Crystal & Method & Remark & Electron barrier [eV] & Hole barrier [eV] \\
\hline
P6/mmm NbAu2(10-10) on F-43m InSb(111)B, fit 3 & r²SCAN+rVV10 with HSE06 band edges & this method failed a lab check: a barrier's change between two metals on one substrate & -0.233 & 0.321 \\
Sn/CdS(0001) & r²SCAN with HSE06 band edges & this method failed a lab check: a barrier's change between two contacts on one III–V crystal; this method failed a lab check: a barrier's change between two nitrides or other such compounds on Si or Ge & 0.160 & 2.00 \\
TaAs(103)/SiGe(110) & r²SCAN+rVV10 with HSE06 band edges & this method failed a lab check: a barrier's change between two metals on one substrate & 0.80 & 0.21 \\
RuB2/SiGe(001) & r²SCAN with HSE06 band edges & this method failed its lab check & 0.66 & 0.38 \\